Task: estimate the r²SCAN result for La2MgPd3Al4 [P-4m2].
Answer: ΔE_hull 72 meV atom⁻¹, cohesive energy (E_coh) 4.34 eV/atom, electronic density of states at the Fermi level N(EF) 0.73 per eV per atom, γ_band 17.2 mJ/(mol K²) and ρ_calc 5.88 g/cm³

Task: estimate the r²SCAN result for rhombohedral Fe3GaN [R-3m, rhombohedral].
Answer: ΔE_hull 175 meV atom⁻¹, cohesive energy (E_coh) 4.41 eV/atom, electronic density of states at the Fermi level N(EF) 0.19 per eV per atom, γ_band 2.20 mJ/(mol K²) and ρ_calc 7.49 g/cm³

Q: What does PBEsol+DMFT give for rhombohedral Ti2Se3 [R-3c, rhombohedral]?
A: The γel is 16.545 mJ/(mol K²).

Task: estimate the r2SCAN+rVV10 result for Y6CoTe2 [Amm2].
Answer: ΔE_hull 22 meV atom⁻¹, cohesive energy (E_coh) 4.74 eV/atom, electronic density of states at the Fermi level N(EF) 0.78 per eV per atom, γ_band 16.65 mJ/(mol K²), ρ_calc 5.89 g/cm³ and formation energy with SOC -0.728 eV/atom

Task: estimate the r2SCAN+rVV10 result for Zr3TaTe8 [R-3m].
Answer: ΔE_hull 38 meV atom⁻¹, cohesive energy (E_coh) 4.72 eV/atom, electronic density of states at the Fermi level N(EF) 0.39 per eV per atom, γ_band 11.2 mJ/(mol K²), ρ_calc 6.65 g/cm³ and formation energy with SOC -0.858 eV/atom

Task: estimate the PBEsol+DMFT result for an orthorhombic Ti3In(0 0 1) slab [Pmmn, orthorhombic] (10.5 Å film).
Answer: γel 12.352 mJ/(mol K²)

Task: estimate the r²SCAN result for cubic Gd3AlO [Pm-3m, cubic].
Answer: 50 K vibrational entropy 24.5 J/(mol K), 100 K vibrational entropy 67.5 J/(mol K), 200 K vibrational entropy 133.0 J/(mol K), 298 K vibrational entropy 177.5 J/(mol K), 600 K vibrational entropy 261.0 J/(mol K) and 1000 K vibrational entropy 324.0 J/(mol K)

Task: estimate the r2SCAN+U result for tetragonal Sr2NbVO6 [I4/m, tetragonal].
Answer: CV at 50 K 34 J/(mol K), CV at 100 K 89 J/(mol K), CV at 200 K 162 J/(mol K), CV at 298 K 198 J/(mol K), CV at 600 K 234 J/(mol K) and CV at 1000 K 243 J/(mol K)

Q: What does r²SCAN give for monoclinic Cu2Ni3Se8 [C2/m, monoclinic]?
A: The ΔE_hull is 44 meV atom⁻¹, the cohesive energy (E_coh) is 3.47 eV/atom, the electronic density of states at the Fermi level N(EF) is 0.40 per eV per atom, the γ_band is 12.2 mJ/(mol K²) and the ρ_calc is 6.44 g/cm³.

Task: estimate the PBEsol+DMFT result for Ti8P2Sb5As [Fmm2].
Answer: γel 34.30 mJ/(mol K²)

Q: What does PET-OMAD-S (machine-learned potential) give for cubic Mo3Rh [Pm-3n, cubic]?
A: The lowest zone-centre optic mode frequency (negative when imaginary) is 103.9 1/cm, the isotropically averaged linear thermal expansion coefficient (TEC) at 300 K is 7.743 ppm/°C, the Grüneisen coefficient at a temperature of 300 K is 2.310, the constant-pressure heat capacity (Cp) at 300 K is 96.16 J/(mol K) and the third-law entropy at 298.15 K is 135.72 J/(mol K).

Task: estimate the r²SCAN result for orthorhombic YCuIn [Pmma, orthorhombic].
Answer: ΔE_hull 26 meV atom⁻¹, cohesive energy (E_coh) 3.95 eV/atom, electronic density of states at the Fermi level N(EF) 0.49 per eV per atom, γ_band 3.45 mJ/(mol K²) and ρ_calc 7.00 g/cm³

Q: What does r²SCAN give for tetragonal Ti3CuGa2 [P4/mmm, tetragonal]?
A: The ΔE_hull is 48 meV atom⁻¹, the cohesive energy (E_coh) is 4.32 eV/atom, the electronic density of states at the Fermi level N(EF) is 0.49 per eV per atom, the γ_band is 6.96 mJ/(mol K²) and the ρ_calc is 6.37 g/cm³.

Q: What does PBEsol+DMFT give for a trigonal Ti3TaIn2(10-10) slab [P-3m1, trigonal] (12.1 Å film)?
A: The γel is 18.492 mJ/(mol K²).

Task: estimate the r²SCAN result for orthorhombic CaAuZn5 [Pnma, orthorhombic].
Answer: ΔE_hull 11 meV atom⁻¹, cohesive energy (E_coh) 2.18 eV/atom, electronic density of states at the Fermi level N(EF) 0.16 per eV per atom, γ_band 2.66 mJ/(mol K²), ρ_calc 8.16 g/cm³ and formation energy with SOC -0.349 eV/atom

Task: estimate the PBEsol+DMFT result for NbV2Fe3Ir3Ni3 [P-1].
Answer: γel 65.17 mJ/(mol K²)

Q: What does r2SCAN+rVV10 give for orthorhombic LaY2Se3 [Immm, orthorhombic]?
A: The ΔE_hull is 18 meV atom⁻¹, the cohesive energy (E_coh) is 5.61 eV/atom, the electronic density of states at the Fermi level N(EF) is 0.52 per eV per atom, the γ_band is 7.38 mJ/(mol K²) and the ρ_calc is 6.10 g/cm³.

Q: What does PBEsol+DMFT give for tetragonal ScTaCoZn [P4mm, tetragonal]?
A: The γel is 8.828 mJ/(mol K²).

Q: What does r²SCAN give for monoclinic UPt2Si2 [C2/m, monoclinic]?
A: The ΔE_hull is 98 meV atom⁻¹, the cohesive energy (E_coh) is 6.11 eV/atom, the electronic density of states at the Fermi level N(EF) is 0.49 per eV per atom, the γ_band is 5.80 mJ/(mol K²), the ρ_calc is 13.04 g/cm³ and the formation energy with SOC is -0.861 eV/atom.
When UPt2Si2 (CaBe2Ge2 type, P4/nmm) is measured, the Sommerfeld coefficient is 35 mJ/(mol K²) (low-temperature C/T, lowest T or extrapolated to 0 K).

Task: estimate the PBEsol+DMFT result for NbAgCu4 [F-43m].
Answer: γel 6.072 mJ/(mol K²)

Task: estimate the r²SCAN result for BaIrO3 [C2/c].
Answer: CV at 50 K 27.0 J/(mol K), CV at 100 K 55.5 J/(mol K), CV at 200 K 88.5 J/(mol K), CV at 298 K 104.0 J/(mol K), CV at 600 K 118.5 J/(mol K) and CV at 1000 K 122.5 J/(mol K)

Q: What does harmonic phonons (r2SCAN+U, with PBEsol+U's Born charges) give for tetragonal Ba3Fe2O6 [I4/mmm, tetragonal]?
A: The upper limit over lower limit of the lowest-frequency gap in the r2SCAN+U phonon spectrum (set to 1 without a gap) is 1.11, the zero-point vibrational energy (ZPVE) calculated with r2SCAN+U is 49.0 meV atom⁻¹, the S_vib (298 K, r2SCAN+U) is 278 J/(mol K) and the r2SCAN+U harmonic constant-volume heat capacity at 298 K is 234 J/(mol K).

Task: estimate the r²SCAN result for monoclinic TaPd6Ag3 [P21/m, monoclinic].
Answer: ΔE_hull 40 meV atom⁻¹, cohesive energy (E_coh) 4.35 eV/atom, electronic density of states at the Fermi level N(EF) 0.39 per eV per atom, γ_band 9.2 mJ/(mol K²), ρ_calc 11.95 g/cm³ and formation energy with SOC -0.232 eV/atom

Q: What does r²SCAN give for triclinic Ba2PbO3 [P-1, triclinic]?
A: The 50 K vibrational entropy is 31.2 J/(mol K), the 100 K vibrational entropy is 79.2 J/(mol K), the 200 K vibrational entropy is 153.0 J/(mol K), the 298 K vibrational entropy is 204.6 J/(mol K), the 600 K vibrational entropy is 303.0 J/(mol K) and the 1000 K vibrational entropy is 378.0 J/(mol K).

Q: What does r2SCAN+rVV10 give for orthorhombic InBi5 [Cmmm, orthorhombic]?
A: The ΔE_hull is 163 meV atom⁻¹, the cohesive energy (E_coh) is 2.41 eV/atom, the electronic density of states at the Fermi level N(EF) is 0.58 per eV per atom, the γ_band is 8.16 mJ/(mol K²), the ρ_calc is 10.41 g/cm³ and the formation energy with SOC is 0.151 eV/atom.

Task: estimate the r2SCAN+U result for Ho2NiB4O10 [P21/c].
Answer: 50 K vibrational entropy 8 J/(mol K), 100 K vibrational entropy 41 J/(mol K), 200 K vibrational entropy 122 J/(mol K), 298 K vibrational entropy 207 J/(mol K), 600 K vibrational entropy 422 J/(mol K) and 1000 K vibrational entropy 615 J/(mol K)

Q: What does r²SCAN give for orthorhombic Mg9Pd11Ga4 [Cmmm, orthorhombic]?
A: The ΔE_hull is 21 meV atom⁻¹, the cohesive energy (E_coh) is 3.66 eV/atom, the electronic density of states at the Fermi level N(EF) is 0.28 per eV per atom, the γ_band is 16.1 mJ/(mol K²) and the ρ_calc is 7.30 g/cm³.

Q: What does PBEsol+DMFT at 600 K with a fixed double counting give for tetragonal TiV4NiGa2 [P-4m2, tetragonal] (double counting: fixed, bands: pbesol, kelvin: 600)?
A: The smaller of the magnetic-ion shares of the valence and conduction band edge states in DMFT, taken as 0 when no gap exists or a wide band sets it is 0.00 % and the electronic heat capacity coefficient by DMFT is 26.4 mJ/(mol K²).

Q: What does GGA-PBEsol give for monoclinic Ba2CaSiO [C2/m, monoclinic]?
A: The isotropically averaged linear thermal expansion coefficient (TEC) at 300 K is 14.51 ppm/°C, the Grüneisen coefficient at a temperature of 300 K is 1.295, the constant-pressure heat capacity (Cp) at 300 K is 120.40 J/(mol K) and the third-law entropy at 298.15 K is 190.90 J/(mol K).

Task: estimate the PBEsol+DMFT result for cubic Nb3AuN [Pm-3m, cubic].
Answer: γel 12.980 mJ/(mol K²)

Q: What does r2SCAN+U give for Ag4Ni3Sb2O10 [C2/m]?
A: The 50 K vibrational entropy is 44 J/(mol K), the 100 K vibrational entropy is 127 J/(mol K), the 200 K vibrational entropy is 289 J/(mol K), the 298 K vibrational entropy is 424 J/(mol K), the 600 K vibrational entropy is 712 J/(mol K) and the 1000 K vibrational entropy is 944 J/(mol K).

Q: What does r²SCAN give for MgAgInSn [Cm]?
A: The ΔE_hull is 92 meV atom⁻¹, the cohesive energy (E_coh) is 2.60 eV/atom, the electronic density of states at the Fermi level N(EF) is 0.31 per eV per atom, the γ_band is 2.96 mJ/(mol K²), the ρ_calc is 6.31 g/cm³ and the formation energy with SOC is -0.044 eV/atom.